First-principles data

| Crystal | Space group | Method | Result |
|---|---|---|---|
| InTeS2 | R-3m | r²SCAN+rVV10 | volume of the conventional unit cell (hexagonal axes) 302.3 Å³; number of atoms in the cell 12; volume per atom 25.19 Å³ |
| AlCuNiTi | F-43m | r²SCAN+rVV10 | unit cell volume 204.7 Å³; number of formula units Z 4 |
| Pb2YTaO6 | C2/m | r²SCAN | cell volume (20 atoms) 287.6 Å³ |
| Hg₃K₆O | C2/m | HSE | cell volume (Z = 2) 789.6 Å³ |
| Hf2MoPt | Fm-3m | LDA | unit-cell volume 271.6 Å³; number of atoms in the cell 16 |
| CaSnTe2 | P1 | optB88-vdW | volume of the unit cell (Z = 1) 134.4 Å³ |
| CsO₄Rb₂Rh | I-4m2 | r²SCAN | unit cell volume (16 atoms) 331.5 Å³ |
| B₄Co₂Mo | Immm | AM05 | unit cell volume (14 atoms) 111.9 Å³ |